Simulation summary

At the r²SCAN-L level, orthorhombic YZn2AlSi (space group Imm2) shows a unit cell volume (10 atoms) of 174.7 Å³ and a volume per atom of 17.47 Å³.

At the r²SCAN+U level, orthorhombic MnVO4 (space group Imma) shows a unit cell volume of 253.2 Å³ and a number of formula units Z of 4.

At the WC level, orthorhombic LiO (space group Pnma) shows a unit cell volume of 132.5 Å³, a number of atoms in the cell of 16 and a volume per atom of 8.280 Å³.

At the MACE-MPA-0 (machine-learned potential) level, rhombohedral MgZnGeSiO6 (space group R3) shows a unit cell volume (hexagonal axes) of 290.0 Å³ and a number of formula units Z of 3.

According to SCAN+rVV10, Pd8SnGe (space group C2/m) has a unit cell volume of 327.2 Å³ and a number of atoms in the cell of 20.

According to DFT (PBE), monoclinic GaAl3AsSb3 (space group Cm) has a unit cell volume of 460.9 Å³ and a number of formula units Z of 2.

At the DFT (r2SCAN) level, trigonal Cs2PtC2 (space group P-3m1) shows a unit cell volume (5 atoms) of 146.8 Å³.

At the DFT (r2SCAN) level, tetragonal RbScSi (space group P4/nmm) shows a unit cell volume of 190.6 Å³ and a number of atoms in the cell of 6.